Computed values

According to GGA-PBEsol, Al4Cu2Ni in I4/mmm, no. 139 has a C33 of 182.4 GPa, a C44 of 99.79 GPa, a VRH Poisson's ratio of 0.271, an isotropic aggregate V_P of 6.618 km s⁻¹, a transverse sound velocity v_t of the polycrystalline aggregate of 3.712 km s⁻¹ and a θ_D from elastic constants of 513.2 K. According to HSE, F5Li3Ni3O3 in Cm, no. 8 has a theoretical E_g (direct) of 2.26 eV.